Computed values

With r²SCAN, we obtain for AgSn<sub>4</sub>Sr<sub>2</sub>Zn<sub>3</sub> (P-4m2, #115) an energy above hull (E<sub>hull</sub>) of 2 meV atom⁻¹, an E<sub>coh</sub> of 2.79 eV/atom, a total density of states (TDOS) at E<sub>F</sub> of 0.30 per eV per atom, a bare electronic specific heat coefficient γ of 7.1 mJ/(mol K²), a density of 6.44 g/cm3 and a formation energy with SOC of -0.394 eV/atom. With r²SCAN, we obtain for Ta6VPd (I4/mmm) an energy above hull (E<sub>hull</sub>) of 71 meV atom⁻¹, an E<sub>coh</sub> of 7.12 eV/atom, a total density of states (TDOS) at E<sub>F</sub> of 0.74 per eV per atom, a bare electronic specific heat coefficient γ of 14.00 mJ/(mol K²), a density of 15.12 g/cm3 and a formation energy with SOC of -0.063 eV/atom. Calculations on Ba4RhAuZn2 (P-6m2) with r2SCAN+rVV10 yield an energy above hull (E<sub>hull</sub>) of 18 meV atom⁻¹, an E<sub>coh</sub> of 3.12 eV/atom, a total density of states (TDOS) at E<sub>F</sub> of 0.56 per eV per atom, a bare electronic specific heat coefficient γ of 10.64 mJ/(mol K²), a density of 5.42 g/cm3 and a formation energy with SOC of -0.387 eV/atom. Calculations on Sc3NiZn2 (P4/mmm) with PBEsol+DMFT yield a Sommerfeld constant of 10.848 mJ/(mol K²).